First-principles data

Crystal & Space group & Case & Method & Remark & Result \\
\hline
C16H12K2O6 & #14 & N-on-O substitution, Wyckoff 4e, x = 0.42, y = 0.24, z = 0.42 & r2SCAN+rVV10 with HSE06 band edges & - & trap level E_t − E_v (0/1-) 2.66 eV; trap depth E_c − E_t (0/1-) 2.04 eV \\
NaHf2(AsO4)3 & R-3c & O vacancy, site 36f at 0.01 0.19 0.19 & r2SCAN with HSE06 band edges & further charges may be stable & ZPL position for electron capture by a center of charge +2 4.04 eV; lattice reorganization energy λ (e⁻ capture, initial q = +2) 2.92 eV; mean phonon energy of the q → q − 1 electron-capture transition with q = +2 39 meV; classical ΔE_b for nonradiative electron capture at charge +2 0.11 eV; peak photon energy emitted if electron capture by the +2 charge state is radiative 1.12 eV; full width at half maximum of the emission band at 300 K for electron capture at charge +2 1.00 eV \\